Computed values

| crystal | symmetry | method | remark | result |
|---|---|---|---|---|
| AlIn | R-3m | PET-OMAD-S (machine-learned potential) | - | cell volume V (hexagonal axes) 127.4 Å³; number of formula units Z 3; volume per atom 21.23 Å³ |
| YScCSe | P63mc | PBEsol | - | conventional cell volume (8 atoms) 142.0 Å³ |
| CaCoGe | P4/nmm | SevenNet-l3i5 (machine-learned potential) | doubtful: it relaxed to a cell whose proportions differ from the given one's by over 8% | unit-cell volume (6 atoms) 127.0 Å³; volume per atom 21.16 Å³ |
| La2NiS | R-3m | r²SCAN+rVV10 | - | unit cell volume (hexagonal axes) 305.6 Å³; number of formula units Z 3 |
| K2MgPd2 | P4/nmm | r2SCAN | - | unit-cell volume 1871 Å³; number of atoms in the cell 50; volume per atom 37.42 Å³ |
| Ta3CoBi | P21/m | SG4 | - | conventional cell volume 181.5 Å³; number of formula units Z 2 |
| Ru4CoNiAl6 | Cmmm | MACE-MPA-0 (machine-learned potential) | - | cell volume V 313.8 Å³; number of atoms in the cell 24 |
| CsKNa2Hg4P4 | I4mm | N12 | - | unit-cell volume 631.2 Å³; number of atoms in the cell 24 |
| CdHgS2 | P-4m2 | PBEsol | - | unit cell volume 100.6 Å³; number of atoms in the cell 4; volume per atom 25.15 Å³ |
| rock-salt SnAs | Fm-3m | PBE | - | cell volume (8 atoms) 195.5 Å³ |
| HfS2 | R-3m | r²SCAN+rVV10 | - | unit-cell volume (hexagonal axes) 206.0 Å³; number of formula units Z 3; volume per atom 22.89 Å³ |
| SrHg2F4 | R-3m | r2SCAN | - | volume of the conventional unit cell (hexagonal axes) 393.3 Å³; number of atoms in the cell 21 |
| Ta3Ga2 | P4/mbm | PET-OMat-S (machine-learned potential) | - | unit-cell volume (Z = 2) 167.5 Å³ |
| NaCu2NbS4 | Ama2 | r2SCAN | - | unit cell volume 765.4 Å³; number of formula units Z 4; volume per atom 23.92 Å³ |
| AlBP2 | P-6m2 | LDA | - | conventional cell volume (Z = 1) 77.35 Å³; volume per atom 19.34 Å³ |
| AlB2-type ErSi2 | - | MACE-MPA-0 (a learned potential that was trained on PBE), at its own relaxed structure and not DFT's | - | cell volume V (Z = 1) 56.40 Å³; volume per atom 18.80 Å³ |